compound, symmetry, case, functional, remark, result
cubic RbI(100)/monoclinic ZnWO₄(110) heterojunction, -, -, r²SCAN+rVV10 with HSE06 band edges, -, valence-band offset (RbI minus ZnWO₄) 1.56 eV; conduction-band offset (RbI minus ZnWO₄) 1.82 eV
wurtzite-stannite Cu2ZnGeS4, Pmn21, Cu vacancy, r²SCAN with HSE06 band edges, -, transition level ε(0/-1) measured from the VBM 0.09 eV; transition level ε(0/-1) measured down from the CBM 1.68 eV
Ho₂HgO₄, C2/m, -, r2SCAN meta-GGA, 4f levels left out, calculated E_gap 2.7 eV
Ag₃Sc₃TiS₈, R-3m, -, r2SCAN meta-GGA, -, "ratio of bulk to shear moduli (K/G) 5.16; speed of longitudinal sound waves 4.53 km/s; S-wave velocity VS 1.78 km/s; average speed of sound 2.02 km/s; Debye temperature θD 220 K; κL,min 0.61 W/mK"
Mg₂Cd₃Se₅(001) surface, I-4m2, "terminated by half a plane of Cd, with Se, Mg, Se, Cd, Se and Mg beneath, from the bulk band edges", r²SCAN+rVV10, -, VBM depth below vacuum 6.0 eV
FrAgCu₂Se₂, C2/m, -, r²SCAN+rVV10, -, hole effective mass along b 0.33 m0; effective hole mass mh parallel to [101] 1.4 m0; hole eff. mass (20° from [10−1]) 2.1 m0
C₁₈H₁₈FNO, P-1, -, r²SCAN+rVV10 shifted to the HSE06 gap, -, n(0) 1.75; high-frequency dielectric constant 3.06; optical constant n at 589 nm 1.79; birefringence in the long-wavelength limit 0.241; optical anisotropy Δn (589 nm) 0.273; Abbe no. 25
LaMnSi2, P21/m, -, r2SCAN meta-GGA, -, La 5d PDOS at EF (states/eV/La atom) 0.59; La 4f PDOS at EF (states/eV/La atom) 0.083; Mn 3d PDOS at EF (states/eV/Mn atom) 0.68; Si 3p PDOS at EF (states/eV/Si atom) 0.16